At the r2SCAN+rVV10 level, stannite SnHgCu2Te4 shows an interband imaginary permittivity ε″ at 0.5 eV of 4.5, an interband imaginary permittivity ε″ at 0.75 eV of 5.5, an interband imaginary permittivity ε″ at 1 eV of 7.7, an interband imaginary permittivity ε″ at 1.25 eV of 14, an interband imaginary permittivity ε″ at 1.5 eV of 9.8 and an interband imaginary permittivity ε″ at 2 eV of 8.2.

At the r2SCAN-L level, Nb2Ta3CN4 in P-6m2 shows a DOS within ~0.2 eV of EF of 0.300 states/eV per atom.

At the r2SCAN+rVV10 and r2SCAN level, arsenic trioxide in P21 shows a C46 of 2.5 GPa.

According to DD-RSH-CAM, the In_Cd defect in ZnCd2O3 in Imm2 (remark: further charges may be stable) has a (0/+) donor level above the valence band of 1.77 eV and a (0/+) donor level below the conduction band of 0.01 eV.

According to DFT (r2SCAN), Fe3Ge2 in R-3m has a mean vibrational wavenumber of the Fe sublattice of 215 cm⁻¹ and a mean vibrational wavenumber of the Ge sublattice of 171 cm⁻¹.

According to DFT (r2SCAN), TiWCo2Si4 in P2/m has a DOS within ~0.2 eV of EF of 0.497 states/eV per atom, a near-EF spin polarization of 3.03 % and a maximum local spin moment of 0.598 μ_B.

At the DFT (r2SCAN) level, Fe4LaSi2 in P63/mmc shows a maximum on-site magnetic moment of 2.55 μ_B, a μ_0M_s of 0.95 T, a magnitude of the spin polarisation of the Fermi-level density of states of 10 % and an energy of the lowest non-ferromagnetic order relative to the ferromagnetic state of 5 meV per magnetic atom.

At the HSE06 on a learned potential's paths level, Li migration by the interstitial mechanism in Li4Ta3NbO12 in R3 (charge: 1, path: the easiest) shows a diffusion energy barrier of 0.72 eV.

According to r2SCAN with HSE06 band edges, N on Se's site in CaMgSe2 in R-3m (in the growth that favours it most) has a formation energy in the +2 charge state with the Fermi level at the valence band maximum of 2.20 eV and a formation energy in the -1 charge state with the Fermi level at the valence band maximum of 3.39 eV.

At the r2SCAN with independent particles and G0W0's gap level, Si2BP in P2221 shows a spread in the absorption edge across light polarizations of 0.39 eV, an ε∞ (IPA) of 10.58, a photovoltaic efficiency limit for an absorber thickness of 500 nm of 14.2 % and an optical absorption coefficient α at 589 nm of 2.01 per μm.

According to r2SCAN+D3(BJ), Zr2S3Te in C2/m has a unit-cell parameter a of 14.13 angstrom, a cell length b of 3.748 angstrom and a cell parameter along the c axis of 12.96 angstrom.

At the DFT (r2SCAN) level, AlNiLu in P-62m shows a formation energy from the elements of -0.6 eV atom⁻¹.